Calculated properties

Crystal & Symmetry & Case & Functional & Remark & Result & experimental value \\
\hline
C₁₀H₁₀Fe & P2₁/c & under an applied pressure of 2 GPa & mBEEF & - & me* 5.14 m0 & - \\
CuMnAs (001) contact to CdCN₂ (011̄2) & - & - & r2SCAN+rVV10 with HSE06 band edges & this method failed a lab check: a barrier's change between two metals on one substrate & Schottky barrier height for electrons 1.95 eV; Schottky barrier height for holes 1.65 eV & - \\
YPdZn₂Al & Imm2 & - & HSEsol & - & cell volume per atom 17.9 Å3/atom & - \\
Sc₂Rh₃Sn & P3̄m1 & - & r2SCAN+rVV10 & - & degree of elongation of the equilibrium particle shape 1.06; equilibrium morphology flatness 1; Wulff-averaged surface energy 1.73 J m⁻²; formation energy of a 5 nm nanoparticle -0.755 eV per atom; sphericity of the equilibrium crystal shape 0.93 & - \\
TiMn & Pm3̄m & without spin polarization & r2SCAN & - & formation energy -0.03 eV per atom & - \\
La₄Cu₄O₄SeS₃ & P4mm & - & r2SCAN & - & maximum thickness-shear-mode (TSM) coupling coefficient k² 0.3 %; max. e31,f (clamped film) 0.14 C m⁻²; highest piezoelectric harvester figure of merit 0.1 GPa & - \\
BaZnSnS₄ & Fdd2 & - & r2SCAN+rVV10 & - & me* 0.67 m0 & - \\
Ir₂NiPtCu₆ & Pm & - & PET-OMat-S (machine-learned potential) & - & formation energy 0.00 eV per atom & - \\
fcc Ho & - & - & r2SCAN & - & density of electronic states at εF 1.36 per eV per atom & - \\
BaAg₂GeSe₄ & I222 & - & r2SCAN+SOC & The undoped crystal's own electrons and holes change the coefficient by 10 μV/K or more up to 10¹⁸ per cm³ at 600 K and up to 10¹⁹ at 900 K, and the second set's often at heavier doping and lower temperature too. Those values hang on the gap, and on giving electrons and holes the same relaxation time. r2SCAN usually makes a gap too narrow. HSE06 gives these bands a gap of 0.93 eV & relaxation-time-normalized electrical conductivity of the undoped crystal parallel to the a axis at 300 K 0.00030 ×10¹⁸ per Ω m s; relaxation-time-normalized electrical conductivity of the undoped crystal parallel to the a axis at 600 K 0.052 ×10¹⁸ per Ω m s; relaxation-time-normalized electrical conductivity of the undoped crystal parallel to the a axis at 900 K 0.39 ×10¹⁸ per Ω m s; undoped electrical conductivity over relaxation time along the b axis at 300 K 0.00028 ×10¹⁸ per Ω m s; undoped electrical conductivity over relaxation time along the b axis at 600 K 0.047 ×10¹⁸ per Ω m s; undoped electrical conductivity over relaxation time along the b axis at 900 K 0.34 ×10¹⁸ per Ω m s & - \\
HoMnO₃ & P6₃cm & - & revPBE & 4f moments left out & Mn spin magnetic moment ms 3.10 Bohr magnetons & ordered moment = 3.5 μB (hexagonal YMnO3 type, for Mn, neutron diffraction) \\
Mn₃Nb(PO₄)₆ & R3 & - & r2SCAN & - & volume magnetization μ0M 0.055 T; Fermi-level spin polarization 90 % & - \\
TaVSi & P4/nmm & (100) facet, 8.8 Å thick & MS0 & - & vacuum work function 4.28 eV & - \\
Ni₂AuIn & P4/mmm & - & r2SCAN & doubtful & mean Fermi velocity ⟨vF⟩ 3.821 10⁵ m/s & - \\
La₈RuRh₂Ir & P2/m & - & r2SCAN & - & principal EFG component Vzz at the Ru site 3.10 ×10²¹ V/m²; asymmetry parameter η of the Ru EFG tensor 0.25; Ru quadrupolar coupling magnitude 34.5 MHz; frequency of the uppermost Ru NQR line 10.2 MHz; principal EFG component Vzz at the Rh site 4.65 ×10²¹ V/m²; asymmetry parameter η of the Rh EFG tensor 0.65 & - \\
Cu₉SbAs₂S₁₂ & I4̄2m & - & HSE06+SOC & - & relaxation-time-normalized electrical conductivity of the undoped crystal parallel to the a axis at 300 K 1.8e-05 ×10¹⁸ per Ω m s; relaxation-time-normalized electrical conductivity of the undoped crystal parallel to the a axis at 600 K 0.023 ×10¹⁸ per Ω m s; relaxation-time-normalized electrical conductivity of the undoped crystal parallel to the a axis at 900 K 0.31 ×10¹⁸ per Ω m s; intrinsic σ/τ along c at 300 K 1.1e-05 ×10¹⁸ per Ω m s; intrinsic σ/τ along c at 600 K 0.012 ×10¹⁸ per Ω m s; intrinsic σ/τ along c at 900 K 0.15 ×10¹⁸ per Ω m s & - \\
InSbTe₃ & P2₁/m & at T = 300 K & r2SCAN+rVV10 & - & 3rd-order/2nd-order force ratio in percent for thermal displacements with classical statistics 23; four-phonon scattering as a percentage of all scattering of heat-carrying phonons 7; percentage of lattice thermal conductivity from wave-like tunnelling 12 & - \\
MnAgIn₂Te₄ & I4̄2m & - & HSEsol & - & net magnetic moment μ 0.51 Bohr magnetons per atom & - \\
Ibam Ti6Ge5(011) on Fm-3m CsH(111) & - & - & r2SCAN+rVV10 & this method failed a lab check: work of separation & ideal work of separation (W_sep) 0.60 J m⁻² & - \\
Mn₃Fe₂CoNi₃ & P4mm & - & r2SCAN & - & modulus of rigidity (G) 58 GPa; E-modulus 155 GPa & - \\
Ca₂AgGa₃Al₄ & P4̄m2 & - & r2SCAN & - & stiffness matrix element C11 99.9 GPa; stiffness matrix element C12 53.6 GPa; stiffness matrix element C13 38.1 GPa; stiffness matrix element C33 147 GPa; stiffness matrix element C44 42.6 GPa; stiffness matrix element C66 34.4 GPa & - \\
Ti₂S & Pnnm & - & r2SCAN & - & formation energy -1.21 eV per atom & - \\
Ra₂HgF₆ & Immm & - & r2SCAN shifted to the HSE06 gap & - & refractive index n (λ → ∞) 1.60; high-frequency dielectric constant ε∞ 2.56; refractive index at 589 nm 1.62; long-wavelength Δn 0.006; birefringence at 589 nm 0.006; Abbe value 54 & - \\
Ag₂Cu₂O₃ & I4₁/amd & - & r2SCAN & - & largest local spin moment inside an integration sphere 0.58 Bohr magnetons; ΔE (lowest non-altermagnetic order minus lowest altermagnetic order) -16 meV per magnetic atom & - \\
Y₈Ge₃AsTe₃ & R3̄m & - & r2SCAN+rVV10 & - & barycentre of the filled part of the Te 5p band referenced to the Fermi energy -3.89 eV & - \\
β-HfMo2O8 & C2/c & - & r2SCAN shifted to the HSE06 gap & - & refractive index n (λ → ∞) 2.18; high-frequency dielectric constant ε∞ 4.73; refractive index at 589 nm 2.24; long-wavelength Δn 0.155; birefringence at 589 nm 0.173; Abbe value 25 & - \\
gamma-Mg₂GeO₄ & - & temperature: 300, mass of: Mg, mass: 100.0 & Boltzmann equation in r2SCAN, with Mg's mass set to 100 & - & average lattice thermal conductivity at 300 K (BTE, r2SCAN) with the atomic mass of one element changed 23.68 W m⁻¹ K⁻¹; r2SCAN Boltzmann-transport lattice thermal conductivity κl along the best-conducting direction at 300 K after mass substitution on one element 23.68 W m⁻¹ K⁻¹; minimum over directions of the lattice thermal conductivity κl at 300 K from r2SCAN Boltzmann transport with mass substitution on one element 23.68 W m⁻¹ K⁻¹; r2SCAN-BTE phonon thermal conductivity anisotropy factor (highest/lowest direction) at 300 K after changing the atomic mass of one element 1.00; r2SCAN BTE isotope-pure κph at T = 300 K, averaged over directions, with one element assigned a different mass 24.88 W m⁻¹ K⁻¹; average phonon linewidth-to-frequency ratio at 300 K from the r2SCAN Boltzmann transport equation with the mass of one element modified 1.40 % & - \\
CrCoRh₆ & P4/mmm & - & r2SCAN & - & density of electronic states at εF 0.89 per eV per atom & - \\
Cs₈Sb₂Se & Immm & - & HSE06 & - & calculated E_gap 1.08 eV & - \\
C₂₀H₁₂N₄NiS₈ & P1̄ & - & r2SCAN+rVV10 & - & NN C–H separation 1.09 Å; NN C–N separation 1.16 Å; first-neighbor distance r(C–C) 1.36 Å; NN C–S separation 1.72 Å; NN Ni–S separation 2.13 Å & - \\
Sc₂(CN₂)₃ & R3̄c & point defect Nᵢ & HSE06 & - & (+/-) level relative to the valence band maximum 2.59 eV; (+/-) level's depth below the conduction band minimum 2.08 eV; (-/3-) level relative to the valence band maximum 3.20 eV; (-/3-) level's depth below the conduction band minimum 1.47 eV & - \\
In₃Al₂AsSb₄ & Imm2 & - & SevenNet-0 (machine-learned potential) & - & bulk modulus B 44 GPa & - \\